DFT results

A Mg substitutional on Ga in GaZnAgS3 [Cm] (in the growth that favours it most) was studied in r2SCAN with HSE06 band edges (remark: further charges may be stable), where its formation energy with Fermi level at valence band top (charge -1) equals 0.94 eV.
SnHgCuAgTe4 [I-4] was studied in Boltzmann transport at a constant relaxation time (r2SCAN's bands fitted to HSE06's, with spin-orbit coupling), where its peak power factor with electrons at 300 K for 10 fs equals 3.4 μW/(cm K²), its peak power factor with electrons at 300 K for 10 fs along the best axis equals 3.6 μW/(cm K²), its peak power factor with holes at 300 K for 10 fs equals 4.5 μW/(cm K²), its peak power factor with holes at 300 K for 10 fs along the best axis equals 4.9 μW/(cm K²), its Seebeck coefficient without doping at 300 K equals -164 μV/K and its conductivity mass with 10²⁰ electrons per cm³ at 300 K equals 0.20 mₑ.